First-principles data

With r2SCAN+rVV10, we obtain for CaPbSeO6 in P312 a conventional cell volume (9 atoms) of 117.1 Å³.
With PBEsol, we obtain for rhombohedral CsVCl6 in R-3 a conventional cell volume (hexagonal axes) of 641.6 Å³, a number of formula units Z of 3 and a volume per atom of 26.73 Å³.